DFT results

Sr₂PdSi₃ (P6/mmm)
functional: r²SCAN
total magnetic moment: 0.00 μB/formula unit

YMnO3 (P63cm)
functional: MS2
remark: in its own antiferromagnetic order
total magnetic moment: 0.00 μB/formula unit

EuHg₂ (P6/mmm)
functional: GGA-PBEsol
remark: other calculations of this phase find no net moment
total magnetic moment: 6.96 μB/formula unit

TiTaPt6 (P4/mmm)
functional: r²SCAN
total magnetic moment: 0.00 μB/formula unit